First-principles data

compound, symmetry, system, theory, result, experiment
ZrTe2, R-3m, -, rev-vdW-DF2, density of states within about 0.2 eV of the Fermi level 0.327 states/eV per atom; mean Fermi velocity 5.015 10⁵ m/s, -
L12 AlCo3, -, -, PBEsol+SOC, "density of states within about 0.2 eV of the Fermi level 1.591 states/eV per atom; largest spin moment on one atom 1.288 μB; largest orbital moment on one atom, in size 0.097 μB", -
ZrNi2P2 (zirconium nickel phosphide), I4/mmm, -, WC, density of states within about 0.2 eV of the Fermi level 0.392 states/eV per atom, -
B11 TiAu, P4/nmm, +0.8% uniaxial strain along [001], GGA-PBEsol, "density of states within about 0.2 eV of the Fermi level 0.509 states/eV per atom; mean Fermi velocity 4.046 10⁵ m/s; energy relative to the unstrained cell 0.395 meV/atom; uniaxial stress, positive in tension 0.927 GPa", -
CoCuAl5, R3m, -, MVS, density of states within about 0.2 eV of the Fermi level 0.346 states/eV per atom; spin polarisation near the Fermi level -29.77 %; largest spin moment on one atom 1.102 μB, -
MgB (magnesium boride), R-3m, -, r2SCAN+rVV10, "density of states within about 0.2 eV of the Fermi level 0.216 states/eV per atom; mean Fermi velocity 7.358 10⁵ m/s; Drude plasma energy (mean over directions) 5.821 eV; Drude plasma energy (in the basal plane) 6.246 eV; Drude plasma energy (along c) 4.858 eV; resistivity times mean free path, ρλ (mean over directions) 13.26 10⁻¹⁶ Ω m²", -
D03-ordered Fe3Al, -, "biaxial ε∥ = +2%, (001) plane", WC, density of states within about 0.2 eV of the Fermi level 0.948 states/eV per atom; mean Fermi velocity 2.590 10⁵ m/s; spin polarisation near the Fermi level -45.47 %; largest spin moment on one atom 2.387 μB, "unstrained Fe3Al (Fm-3m): ordered moment 1.46 μB (for Fe, Fe II site, average)"
RhAu2Zn3, P4/mmm, -, GGA-PBEsol, "density of states within about 0.2 eV of the Fermi level 0.256 states/eV per atom; Drude plasma energy (mean over directions) 6.591 eV; Drude plasma energy (in the basal plane) 6.645 eV; Drude plasma energy (along c) 6.481 eV; resistivity times mean free path, ρλ (mean over directions) 11.38 10⁻¹⁶ Ω m²; resistivity times mean free path, ρλ (in the basal plane) 10.88 10⁻¹⁶ Ω m²", -
intermetallic Al2Ni3In, R-3m, -, mBEEF, density of states within about 0.2 eV of the Fermi level 0.358 states/eV per atom, -
Sc4As3Se, Pm-3m, -, SCAN+rVV10, density of states within about 0.2 eV of the Fermi level 0.216 states/eV per atom, -
VRuO4 (vanadium ruthenium oxide), Cmmm, using the TaRuO4 cell parameters, revTPSS, density of states within about 0.2 eV of the Fermi level 0.905 states/eV per atom; spin polarisation near the Fermi level 8.18 %; largest spin moment on one atom 0.752 μB, -
NiAs-type TiSe, P63/mmc, "biaxial ε∥ = -1%, (11-20) plane", r²SCAN, "density of states within about 0.2 eV of the Fermi level 0.634 states/eV per atom; mean Fermi velocity 2.366 10⁵ m/s; energy relative to the unstrained cell 2.193 meV/atom; mean in-plane stress, positive in tension -2.106 GPa", -